| Formula | Space group | Functional | Result |
|---|---|---|---|
| Ag2FeGeSe4 | Pmn21 | r²SCAN | shear modulus 15.6 GPa; Young's modulus 42.6 GPa; Poisson ratio 0.37; density 5.53 g/cm³; hydrostatic bulk modulus 52.7 GPa; universal anisotropy index 0.48 |
| RhMn3Se6 | R3, rhombohedral | r²SCAN | shear modulus 28.6 GPa; Young's modulus 76.2 GPa; Poisson ratio 0.33; density 5.99 g/cm³; hydrostatic bulk modulus 76.2 GPa; universal anisotropy index 0.14 |
| Pb3Co2Fe | Pmma, orthorhombic | r²SCAN | shear modulus 31 GPa; Young's modulus 82 GPa |
| VTi5C6 | C2/m, monoclinic | r²SCAN | shear modulus 203 GPa; Young's modulus 488 GPa |